tetragonal NiGa$_2$ (P4/mmm) by MACE-MPA-0 (machine-learned potential) -> mean atomic volume 15.6 Å^3/atom
hexagonal Hf$_2$Al (P6$_3$/mmc) by LAK -> mean atomic volume 20.3 Å^3/atom